We ran r2SCAN meta-GGA on monoclinic Na2CdZrS4 (P2/m) and found that its heat of formation is -1.4 eV/atom.

Measurements on Ca3V2O8 (R3c) find a formation enthalpy of -3782.5 kJ/mol, or -3.0156 eV/atom (298 K). We ran r2SCAN meta-GGA on orthorhombic Ca3V2O8 (Fddd) and found that its heat of formation is -3.1 eV/atom.